Calculated properties

[r2SCAN+rVV10] RbErBeSe3 (space group Cmcm): shortest Be–Se bond length = 2.22 Å, shortest Er–Se bond length = 2.78 Å, shortest Rb–Se bond length = 3.43 Å
[DFT-r2SCAN] V3WMn2 (space group P4/mmm, no. 123): shortest V–Mn bond length = 2.58 Å, shortest V–W bond length = 2.63 Å
[DFT-r2SCAN] Cs2Ba2(CO3)3 (space group I2_13, no. 199): shortest C–O bond length = 1.29 Å, shortest Ba–O bond length = 2.74 Å, shortest Cs–O bond length = 3.08 Å
[DFT-r2SCAN] Ta4Nb3Mn (space group P4/mmm, no. 123): shortest Ta–Mn bond length = 2.71 Å, shortest Ta–Nb bond length = 2.82 Å
[DFT-r2SCAN] LaPdGa2Al4 (space group P4/mmm): dNN(Ga–Ga) = 2.44 Å, shortest Pd–Al bond length = 2.55 Å, shortest La–Ga bond length = 3.27 Å
[DFT-r2SCAN] cadmium oxide (space group F-43m, no. 216): shortest Cd–O bond length = 2.20 Å
[DFT-r2SCAN] PdTiS2 (space group R-3m, no. 166): shortest Pd–S bond length = 2.28 Å, shortest Ti–S bond length = 2.42 Å
[r2SCAN+U] Cu4VCl6F (space group Cm): shortest Cu–F bond length = 2.06 Å, shortest Cu–Cl bond length = 2.25 Å, shortest V–Cl bond length = 2.43 Å
[r2SCAN+rVV10] Hg2Cl5 (space group C2/c, no. 15): dNN(Cl–Cl) = 2.23 Å, shortest Hg–Cl bond length = 2.31 Å
[r2SCAN+rVV10] C28H32MnN10O8 (space group P-1, no. 2): shortest O–H bond length = 0.98 Å, shortest C–H bond length = 1.08 Å, shortest O–N bond length = 1.24 Å, shortest C–N bond length = 1.32 Å, dNN(C–C) = 1.37 Å, shortest Mn–O bond length = 2.20 Å
[DFT-r2SCAN] Pd6AlGe (space group P4/mmm, no. 123): shortest Pd–Al bond length = 2.74 Å, shortest Pd–Ge bond length = 2.74 Å, dNN(Pd–Pd) = 2.74 Å
[r2SCAN+U] NaSr2UF8 (space group I4/mmm, no. 139): shortest U–F bond length = 2.43 Å, shortest Sr–F bond length = 2.49 Å, shortest Na–F bond length = 2.51 Å
[DFT-r2SCAN] PrPdP (space group P63/mmc): shortest Pd–P bond length = 2.44 Å, shortest Pr–Pd bond length = 3.15 Å
[DFT-r2SCAN] Zr3Rh2Sn3 (space group P-62m): shortest Rh–Sn bond length = 2.84 Å, shortest Zr–Rh bond length = 2.84 Å
[r2SCAN+U] chromium(II) phosphate (space group P-1, no. 2): shortest P–O bond length = 1.51 Å, shortest Cr–O bond length = 1.99 Å
[DFT-r2SCAN] RbAm(CO3)2 (space group C2/c, no. 15): shortest C–O bond length = 1.27 Å, shortest Am–O bond length = 2.40 Å, shortest Rb–O bond length = 2.88 Å
[r2SCAN+U] AgNpBr5 (space group C2/c, no. 15): shortest Ag–Br bond length = 2.63 Å, shortest Np–Br bond length = 2.73 Å
[DFT-r2SCAN] Ti4GaAsN2 (space group P-6m2, no. 187): shortest Ti–N bond length = 2.09 Å, shortest Ti–As bond length = 2.57 Å, shortest Ti–Ga bond length = 2.79 Å
[r2SCAN+rVV10] RbSrSb (space group Pnma, no. 62): shortest Sr–Sb bond length = 3.32 Å, shortest Rb–Sb bond length = 3.73 Å
[DFT-r2SCAN] Rh2Al9 (space group P2_1/c, no. 14): shortest Rh–Al bond length = 2.45 Å
[DFT-r2SCAN] MnPt3Al2 (space group Imma, no. 74): shortest Pt–Al bond length = 2.59 Å, dNN(Mn–Mn) = 2.73 Å
[DFT-r2SCAN] Yb4Al6PoO12 (space group I-43m, no. 217): shortest Al–O bond length = 1.75 Å, shortest Yb–O bond length = 2.29 Å, shortest Yb–Po bond length = 3.16 Å
[r2SCAN+rVV10] C24H22Cl2CoN6O2 (space group P-1, no. 2): shortest N–H bond length = 1.02 Å, shortest C–H bond length = 1.08 Å, shortest C–O bond length = 1.23 Å, shortest C–N bond length = 1.33 Å, dNN(C–C) = 1.38 Å, shortest Co–N bond length = 2.18 Å
[DFT-r2SCAN] CsAgF3 (space group I4/mcm, no. 140): shortest Ag–F bond length = 2.08 Å, shortest Cs–F bond length = 3.14 Å
[DFT-r2SCAN] Ba2CuH5 (space group I4mm, no. 107): shortest Cu–H bond length = 1.64 Å, shortest Ba–H bond length = 2.72 Å
[DFT-r2SCAN] Li2InSn (space group Pmmn, no. 59): shortest Li–Sn bond length = 2.95 Å, shortest Li–In bond length = 2.99 Å
[r2SCAN+U] RbPb2NpCl8 (space group P2/m, no. 10): shortest Np–Cl bond length = 2.75 Å, shortest Pb–Cl bond length = 2.83 Å, shortest Rb–Cl bond length = 3.18 Å
[DFT-r2SCAN] ordered YMg0.2Zn0.8 (space group P4/mmm, no. 123): shortest Y–Zn bond length = 3.05 Å, shortest Y–Mg bond length = 3.34 Å
[r2SCAN+rVV10] Cs2PuBr5Cl (space group I4mm, no. 107): shortest Pu–Cl bond length = 2.59 Å, shortest Pu–Br bond length = 2.75 Å, shortest Cs–Br bond length = 3.84 Å
[r2SCAN+U] FrNbV2O8 (space group P-3m1, no. 164): shortest V–O bond length = 1.61 Å, shortest Nb–O bond length = 1.97 Å, shortest Fr–O bond length = 3.36 Å
[DFT-r2SCAN] Er2Mg (space group I4/mmm, no. 139): shortest Er–Mg bond length = 3.31 Å
[DFT-r2SCAN] Li4Cu3O6 (space group Cm): shortest Cu–O bond length = 1.82 Å, shortest Li–O bond length = 1.87 Å